compound; symmetry; case; method; remark; result
Ba3NiRuSbO9; P-3m1; -; HSE06 hybrid DFT; -; computed band gap 2.58 eV
interface between Ga (010) and MoC (10−10); -; -; r2SCAN+rVV10; -; "work of separation 2.67 J/m²; contact angle 0 degrees; spacing 1.72 Å"
La2Rh; R-3m; -; r2SCAN meta-GGA; doubtful: it relaxed to a cell whose proportions differ from the given one's by over 8%; lowest optical phonon at the zone centre (negative if imaginary) 63.11 cm⁻¹
monoclinic In2AuAg6; C2/m; -; r2SCAN meta-GGA; -; "reflectance (450 nm) 71 %; reflectance (550 nm) 76 %; reflectance (633 nm) 79 %; reflectance (650 nm) 79 %"
LaYAg2Bi4; P4mm; -; r2SCAN+rVV10; -; "permittivity at 633 nm (ε1) 5.0; permittivity at 633 nm (ε2) 22"
tetragonal PdIrAs; P4/nmm; -; r2SCAN meta-GGA; -; "unscreened plasma energy of free electrons 3.06 eV; least unscreened plasma energy over polarisations 2.75 eV; lowest plasmon 21.12 eV; sunlight absorbed by an opaque piece 47 %; daylight through a 10 nm film 18 %; width of hyperbolic range 0.00 eV"
orthorhombic CuBa2O3; Immm; -; PET-OMat-S (machine-learned potential); -; volume 17.6 Å³/atom
trigonal UGaNaCl6; P-31c; -; r2SCAN+U; -; "mean Bader basin volume (Na) 9.3 Å³; mean Bader basin volume (Ga) 25.0 Å³; mean Bader basin volume (U) 19.1 Å³; mean Bader basin volume (Cl) 35.4 Å³"
NH4BAsO4F; Cc; -; r2SCAN+rVV10 and r2SCAN; -; "strongest Raman line 502 cm-1; strongest Raman line percent of area 8; strongest Raman line efficiency 31 ×10⁻⁹ per cm per sr; total Raman efficiency 410 ×10⁻⁹ per cm per sr; mean electronic permittivity 2.52"
Zr2Al2O7 glass; -; point defect La_Zr; HSE06 hybrid DFT; "this method failed its lab check; a learned potential made the glass; the carrier often lies away from the defect"; standard deviation over sites of the transition level above valence band (0/-1) 0.22 eV
monoclinic DyPmK2S4; P2/m; -; r2SCAN+rVV10 shifted to the HSE06 gap; -; "refractive index at 589 nm (perpendicular to the ab plane) 2.18; refractive index at 589 nm (along b) 2.32; refractive index at 589 nm (along a) 2.32"
cubic Mn21W2C6; Fm-3m; -; r2SCAN meta-GGA; -; "states at Fermi level with spin-orbit coupling 0.42 per eV per atom; cohesive energy with spin-orbit coupling 4.41 eV/atom"